DFT results

Calculations on PrB3O6 (C2/c, monoclinic) with r2SCAN+rVV10 (remark: 4f moments left out) yield a magnetic moment of 0.00 μB/atom.
Calculations on Sr3ZrO5 (I4/mcm) with r2SCAN+rVV10 yield an atomic volume of 15.9 Å3/atom.
With r2SCAN+U+rVV10, we obtain for MnRb2Cl4 (I4/mmm, tetragonal) a K/G of 2.36, a vl of 3.63 km s⁻¹, a sound velocity vT (shear mode) of 1.89 km s⁻¹, a mean acoustic wave velocity of 2.11 km s⁻¹, a θ_Debye of 205 K and a minimum lattice contribution to the thermal conductivity of 0.44 W m⁻¹ K⁻¹.
Calculations on negative charge carriers (e⁻) in Hf3Y4O12 (P-1, triclinic) with HSE06 + spin-orbit coupling yield a maximum power factor divided by relaxation time at 300 K of 4.8 ×10¹⁰ W/(m K² s), a maximum power factor divided by relaxation time at 600 K of 8.8 ×10¹⁰ W/(m K² s) and a maximum power factor divided by relaxation time at 900 K of 11 ×10¹⁰ W/(m K² s).
With DFT (PBEsol), we obtain for V3Al (Pm-3n) a min. optical phonon freq. at Γ (imag. as negative) of 40.15 cm^-1.
With DFT (r2SCAN), we obtain for a neutral Pd vacancy in Sr2Pd2In (C2/c) (Pd-rich) a formation energy E_f of 1.60 eV.
With BLYP, we obtain for CoK2Te2 (Ibam, orthorhombic) (spin-unpolarized) (remark: doubtful: it includes the strain energy of another functional's geometry) an energy difference ΔE relative to the calculation started from ferromagnetic (FM) order of 398.7 meV per Co atom.
Calculations on Zr7Mg (Fm-3m, cubic) with DFT (r2SCAN) yield a Zr 4d partial density of states at the Fermi level per eV per Zr atom of 1.46.